Task: estimate the r²SCAN result for SiSeS (P2_1/c).
Answer: r2SCAN electronic dielectric constant 4.95

Q: What does r²SCAN give for RaSnF6 (R-3)?
A: The r2SCAN electronic dielectric constant is 2.32.

Task: estimate the r²SCAN result for silicon(IV) sulfide (SiS2) (P4_2/nmc).
Answer: r2SCAN electronic dielectric constant 4.87

Q: What does r²SCAN give for CuZn2GaTe4 (I-42m)?
A: The r2SCAN electronic dielectric constant is 9.37.